Simulation summary

Q: What does PBEsol give for MgCdSeTe [Cc, monoclinic]?
A: The low-frequency dielectric constant is 9.3.

Task: estimate the PBEsol result for Li$_3$HF$_2$ [Immm, orthorhombic].
Answer: low-frequency dielectric constant 9.5

Q: What does PBEsol give for CdZn$_4$STe$_4$ [I$\bar{4}$, tetragonal] (remark: doubtful)?
A: The low-frequency dielectric constant is 11.6.

Task: estimate the PBEsol result for 21H-silicon carbide (biaxially strained by -3% in the (0001) plane).
Answer: low-frequency dielectric constant 10.4
As measured, unstrained SiC (phase not stated) has a static permittivity of 10.03.

Task: estimate the HSE06 result for Ba$_2$Hf$_7$O$_{16}$ [R$\bar{3}$, rhombohedral].
Answer: low-frequency dielectric constant 18.7

Q: What does r2SCAN+U, with HSE06's ε∞ give for TiV$_2$O$_6$ [P2$_1$, monoclinic]?
A: The low-frequency dielectric constant is 117.4.

Task: estimate the r2SCAN result for SrAl$_2$(PO$_4$)$_2$F$_2$ [P2$_1$2$_1$2$_1$, orthorhombic].
Answer: low-frequency dielectric constant 7.9

Task: estimate the r2SCAN result for double perovskite strontium aluminum tantalate [Fm$\bar{3}$m, cubic].
Answer: low-frequency dielectric constant 23.3
Experimentally, it has a static permittivity of 12.

Q: What does PBEsol give for HfO2 [P42/nmc] (-1% uniaxial strain along [110])?
A: The low-frequency dielectric constant is 69.7.
In experiments on unstrained HfO2 (phase not stated), the static permittivity is 25 (bulk value).

Task: estimate the r2SCAN result for Y2ScInN4 [Cmmm] (at 8 GPa) (remark: doubtful).
Answer: low-frequency dielectric constant 60.4

Task: estimate the r2SCAN+D3(BJ) result for calcium zinc oxysulfide [P6$_3$mc, hexagonal] (uniaxially strained by -0.75% along [11$\bar{2}$0]).
Answer: low-frequency dielectric constant 9.9

Q: What does r2SCAN give for Na3BiO3 [I-43m]?
A: The low-frequency dielectric constant is 6.7.

Q: What does PBEsol give for Al$_2$Ga$_4$PAs$_5$ [Pmm2, orthorhombic] (remark: doubtful)?
A: The low-frequency dielectric constant is 13.7.

Q: What does r2SCAN give for NaBrCl2 [P63/mmc]?
A: The low-frequency dielectric constant is 8.3.

Task: estimate the r2SCAN and r2SCAN+rVV10 result for cubic sodium selenoantimonate [I$\bar{4}$3m, cubic].
Answer: low-frequency dielectric constant 13.0

Task: estimate the PBEsol result for Al$_5$Sb$_3$Te$_3$ [Pmm2, orthorhombic] (remark: doubtful).
Answer: low-frequency dielectric constant 12.0

Task: estimate the r2SCAN+U and HSE06 result for Bi$_6$FeNb$_3$O$_{18}$ [P1, triclinic].
Answer: low-frequency dielectric constant 60.1

Task: estimate the PBE0 result for Sc$_2$Ti$_2$O$_7$ [C2/m, monoclinic].
Answer: low-frequency dielectric constant 14.7

Task: estimate the r2SCAN and HSE06 result for Eu$_2$SiO$_3$Cl$_2$ [I4/m, tetragonal].
Answer: low-frequency dielectric constant 9.3

Q: What does r2SCAN+U and HSE06 give for bismuth chromite [C2/c, monoclinic]?
A: The low-frequency dielectric constant is 38.0.

Q: What does PBEsol give for CsC$_2$O$_2$ [C2/m, monoclinic] (+2.4% axial strain along [010] at fixed cross-section)?
A: The low-frequency dielectric constant is 7.0.

Task: estimate the r2SCANh result for MgHgSe2 [Pmn21].
Answer: low-frequency dielectric constant 12.1

Task: estimate the PBEsol result for Be$_2$CuGaTe$_4$ [I$\bar{4}$2m, tetragonal].
Answer: low-frequency dielectric constant 11.4

Task: estimate the r2SCAN and r2SCAN+rVV10 result for Ag2HgSiTeS3 [Cm].
Answer: low-frequency dielectric constant 14.8